Calculated properties

C16H14N4OS (P-1) by DFT-HSE06 => calculated smallest direct gap 3.92 eV, calculated band gap with SOC 3.85 eV
HfSnTe4 (Cmc21), neutral Xe in an interstitial position, 36-atom host supercell, chemical potentials taken from the elemental phases by r2SCAN+rVV10 (remark: doubtful: it includes the strain energy of another functional's geometry) => ΔE_f 3.1 eV
BaPdPO6 (P312) by DFT-HSE06 => calculated band gap 0.0 eV
LaPbSbO6 (P312), at 20 GPa by DFT-r2SCAN => cell length a 5.373 Å, c-axis lattice parameter 4.712 Å, density ρ 7.946 g/cc, average distance from each atom to its closest neighbor 2.015 Å, shortest Pb–neighbor distance in the first coordination shell 2.115 Å, largest Pb–ligand distance in the first coordination shell 2.115 Å
Y4Mg3 (P6/mmm) by DFT-r2SCAN => ε_2^inter(0.5 eV) 86, ε_2^inter(0.75 eV) 42, ε_2^inter(1 eV) 15, ε_2^inter(1.25 eV) 17, ε_2^inter(1.5 eV) 20, ε_2^inter(2 eV) 15
GeVSe3 (P-1) by r2SCAN+rVV10 => band center ε_4p − E_VBM of occupied Se states -2.67 eV
BiSb7Te12 (C2/m) by r2SCAN+rVV10 => single-crystal elastic constant C11 76.0 GPa, single-crystal elastic constant C12 19.2 GPa, single-crystal elastic constant C13 18.7 GPa, single-crystal elastic constant C22 75.8 GPa, single-crystal elastic constant C23 18.7 GPa, single-crystal elastic constant C33 33.1 GPa
AlPSe2S2 (P1) by r2SCAN+rVV10 => E_form -0.6 eV atom⁻¹